Zr5Ti (P-62m)
functional: r²SCAN
energy above hull: 37 meV/atom
cohesive energy: 5.49 eV/atom
states at Fermi level: 0.61 per eV per atom
unenhanced Sommerfeld coefficient: 8.58 mJ/(mol K²)
density: 6.21 g/cm³

ScFe6Zn6 (Immm)
functional: r²SCAN
energy above hull: 128 meV/atom
cohesive energy: 3.15 eV/atom
states at Fermi level: 0.77 per eV per atom
unenhanced Sommerfeld coefficient: 23.5 mJ/(mol K²)
density: 7.17 g/cm³

AgZn4Sn (F-43m)
functional: r²SCAN
energy above hull: 142 meV/atom
cohesive energy: 1.89 eV/atom
states at Fermi level: 0.28 per eV per atom
unenhanced Sommerfeld coefficient: 3.90 mJ/(mol K²)
density: 7.99 g/cm³
formation energy with spin-orbit coupling: 0.115 eV/atom

Ba2PdAg3In4 (P-4m2)
functional: r²SCAN
energy above hull: 42 meV/atom
cohesive energy: 3.07 eV/atom
states at Fermi level: 0.57 per eV per atom
unenhanced Sommerfeld coefficient: 13.5 mJ/(mol K²)
density: 7.28 g/cm³

Sc5Pt (C2/m)
functional: r²SCAN
energy above hull: 85 meV/atom
cohesive energy: 4.74 eV/atom
states at Fermi level: 0.80 per eV per atom
unenhanced Sommerfeld coefficient: 11.34 mJ/(mol K²)
density: 5.17 g/cm³
formation energy with spin-orbit coupling: -0.434 eV/atom

Sr2(CO3)2Cl (C2/m)
functional: r²SCAN
energy above hull: 81 meV/atom
cohesive energy: 5.55 eV/atom
states at Fermi level: 0.57 per eV per atom
unenhanced Sommerfeld coefficient: 14.9 mJ/(mol K²)
density: 3.46 g/cm³

Ta6MoOs (I4/mmm)
functional: r²SCAN
energy above hull: 5 meV/atom
cohesive energy: 7.95 eV/atom
states at Fermi level: 0.57 per eV per atom
unenhanced Sommerfeld coefficient: 10.64 mJ/(mol K²)
density: 16.67 g/cm³
formation energy with spin-orbit coupling: -0.273 eV/atom

Rb2Tl2RhO6 (C2/m)
functional: r²SCAN
energy above hull: 3 meV/atom
cohesive energy: 3.65 eV/atom
states at Fermi level: 0.30 per eV per atom
unenhanced Sommerfeld coefficient: 7.8 mJ/(mol K²)
density: 6.97 g/cm³
formation energy with spin-orbit coupling: -1.070 eV/atom

La2Y3Pt2 (C2/m)
functional: r²SCAN
energy above hull: 27 meV/atom
cohesive energy: 5.33 eV/atom
states at Fermi level: 0.89 per eV per atom
unenhanced Sommerfeld coefficient: 14.70 mJ/(mol K²)
density: 7.71 g/cm³
formation energy with spin-orbit coupling: -0.806 eV/atom

LaIn (Pmma)
functional: r²SCAN
energy above hull: 11 meV/atom
cohesive energy: 3.81 eV/atom
states at Fermi level: 0.36 per eV per atom
unenhanced Sommerfeld coefficient: 1.70 mJ/(mol K²)
density: 7.00 g/cm³

MnCo3H4 (Pm-3m)
functional: r²SCAN
energy above hull: 50 meV/atom
cohesive energy: 3.35 eV/atom
states at Fermi level: 0.24 per eV per atom
unenhanced Sommerfeld coefficient: 4.56 mJ/(mol K²)
density: 7.54 g/cm³

In3Ga4Sn (Pmmn)
functional: r²SCAN
energy above hull: 95 meV/atom
cohesive energy: 2.63 eV/atom
states at Fermi level: 0.44 per eV per atom
unenhanced Sommerfeld coefficient: 8.24 mJ/(mol K²)
density: 6.71 g/cm³
formation energy with spin-orbit coupling: 0.096 eV/atom